Simulation summary

Q: What does r²SCAN+DMFT at 600 K with a fixed double counting give for Sr5Ni2Pd11 in #166 (double counting: fixed, bands: r2scan, kelvin: 600)?
A: The magnetic ions' share of the states at the poorer edge of the gap by DMFT, taken as 0 if there is no gap or a wide band sets it is 0.00 %.

Task: estimate the r²SCAN with HSE06 band edges result for interstitial Se (Se_i) in CdZn4Se5 in #160 (under the most favorable growth conditions for the defect).
Answer: formation energy with Fermi level in mid gap 2.12 eV

Task: estimate the LDA result for La2ScAlO6 in #148 (remark: doubtful: it includes the strain energy of another functional's geometry).
Answer: energy of formation -3.74 eV per atom

Task: estimate the r2SCAN result for the (10-10) surface of Mn2Ge in P-62m (ending in Mn over Ge, Mn and Mn2Ge).
Answer: outer atoms move out from slab middle (Mn) -0.13 Å

Q: What does r2SCAN give for AgCuPdF6 in #102?
A: The nearest neighbours (Cu–F) is 1.92 Å, the nearest neighbours (Pd–F) is 2.10 Å and the nearest neighbours (Ag–F) is 2.22 Å.

Q: What does r2SCAN give for Sr2Ag2Sn in P4/mbm?
A: The reflectance (450 nm) is 48 %, the reflectance (550 nm) is 51 %, the reflectance (633 nm) is 59 % and the reflectance (650 nm) is 59 %.

Q: What does r2SCAN give for Mg3Rh4B2 in #10?
A: The interband ε2 (0.5 eV) is 62, the interband ε2 (0.75 eV) is 37, the interband ε2 (1 eV) is 29, the interband ε2 (1.25 eV) is 22, the interband ε2 (1.5 eV) is 20 and the interband ε2 (2 eV) is 18.

Q: What does r²SCAN+rVV10 give for Tl3InCr2Se6 in #12?
A: The mean Bader basin volume (Tl) is 28.4 Å³, the mean Bader basin volume (In) is 16.6 Å³, the mean Bader basin volume (Cr) is 11.2 Å³ and the mean Bader basin volume (Se) is 27.9 Å³.

Q: What does r2SCAN give for FeNi5Al2 in Pbam?
A: The nearest neighbours (Fe–Ni) is 2.42 Å and the nearest neighbours (Ni–Al) is 2.45 Å.

Q: What does r2SCAN give for LaIrPt in #187?
A: The states at Fermi level with spin-orbit coupling is 0.23 per eV per atom and the cohesive energy with spin-orbit coupling is 6.00 eV/atom.

Task: estimate the r2SCAN result for RbK3(TeO3)2 in #147.
Answer: nearest neighbours (Te–O) 1.86 Å, nearest neighbours (K–O) 2.73 Å and nearest neighbours (Rb–O) 2.95 Å

Q: What does r2SCAN give for Ca3Ga8Al3 in Immm?
A: The nearest neighbours (Ga–Ga) is 2.54 Å, the nearest neighbours (Ga–Al) is 2.63 Å and the nearest neighbours (Ca–Ga) is 3.09 Å.

Q: What does r²SCAN+U give for BaMoO3 in #123?
A: The elastic constant (C11) is 298 GPa, the elastic constant (C12) is 107 GPa, the elastic constant (C13) is 96.8 GPa, the elastic constant (C33) is 402 GPa, the elastic constant (C44) is 89.4 GPa and the elastic constant (C66) is 85.8 GPa.

Task: estimate the r2SCAN result for CaMgSnO4 in #74 (T = 300 K).
Answer: lattice thermal conductivity (a) 6.5 W/(m K), lattice thermal conductivity (b) 11 W/(m K) and lattice thermal conductivity (c) 6.5 W/(m K)

Q: What does r2SCAN give for Pd2Cu2Zn3 in #12?
A: The resistivity times mean free path along worst axis is 11.3 ×10⁻¹⁶ Ω m².

Task: estimate the r2SCAN result for Ti7Zn2In3 in #69.
Answer: mean Bader basin volume (Ti) 14.2 Å³, mean Bader basin volume (Zn) 20.1 Å³ and mean Bader basin volume (In) 24.6 Å³